Within r²SCAN+D3(BJ)+SOC, a (0001)-oriented surface of hexagonal LaH3O3 (space group P63/m) (d_slab = 9.5 Å) is found to have a valence band maximum below the vacuum level of 5.68 eV. Within r²SCAN+U+rVV10, MnNbOF5·4H2O (space group P21) is found to have a DOS effective mass md* of the conduction band of 34 m0, a Nc at 300 K of 5e+21 cm^-3, a ΔE to next CB (same spin) of 0.00 eV, a valence band DOS mass of 26 m0, an effective DOS Nv (T = 300 K) of 3.3e+21 cm^-3 and a separation of the two highest valence bands in the VBM spin channel of 0.00 eV. Sc6Te3SeS2 (space group C2/m) was studied in DFT-r2SCAN, where its spectral width of the indefinite-permittivity range equals 0.11 eV and its absorptive part ε2 of the interband dielectric function averaged from 800 to 2500 nm equals 19. cubic YN(100) covered by monoclinic Nb2Se3(10-1) was studied in r²SCAN+rVV10 (remark: this method failed a lab check: work of separation), where its W_sep equals 0.843 J m⁻². InMo4S8 (space group F-43m) was studied in DFT-r2SCAN, where its volume per atom equals 18.9 A^3/atom. Within WC, RbSnGaF6 (space group P1) is found to have a calculated energy band gap of 4.35 eV. Within HSE06+SOC, conduction electrons in Ba2Ca2BiSbO (space group I4mm) is found to have an absolute Seebeck coefficient S(T = 600 K) at doping level N = 1e+18 cm⁻³ of -333 μV K⁻¹, an absolute Seebeck coefficient S(T = 600 K) at doping level N = 1e+19 cm⁻³ of -214 μV K⁻¹ and an absolute Seebeck coefficient S(T = 600 K) at doping level N = 1e+20 cm⁻³ of -81 μV K⁻¹. CaNiSi2 (space group Cmcm) was studied in DFT-r2SCAN, where its vibrational free energy at 50 K equals 43 meV/atom, its vibrational free energy at 100 K equals 42 meV/atom, its vibrational free energy at 200 K equals 30 meV/atom, its vibrational free energy at 298 K equals 8 meV/atom, its vibrational free energy at 600 K equals -100 meV/atom and its vibrational free energy at 1000 K equals -300 meV/atom. Within DFT-r2SCAN, strontium samarium oxide (space group Fd-3m) is found to have a volume per atom of 17.9 A^3/atom. ordered Bi2Te2.5S0.5 (space group Cm) was studied in r²SCAN+rVV10 shifted to the HSE06 gap, where its calculated absorption edge offset above Eg equals 0.32 eV, its direct optical absorption onset E_onset at 10 μm⁻¹ equals 1.50 eV, its 589 nm absorption coefficient due to k-conserving transitions equals 80 per μm and its η_max of an ideal 0.5 μm thick solar cell (direct transitions only) equals 21.9 %. TbNi9In2 (space group P4/mbm) was studied in DFT-r2SCAN, where its net magnetisation without the 4f contribution equals 0.00 μB per formula unit. Gold-197 Mössbauer spectra of Fr2AuSbCl6 (space group Fm-3m) was studied in r²SCAN+rVV10, where its Au Mössbauer ΔEQ equals 0.00 mm/s.